Simulation summary

According to r2SCAN+rVV10, α-La₂S₃ (T/K = 600) has a median mean free path of heat-carrying phonons of 10 nm, a median phonon group velocity (heat-carrying modes) of 2.4 km s⁻¹ and a median relaxation time τ of the heat carriers of 4.1 ps.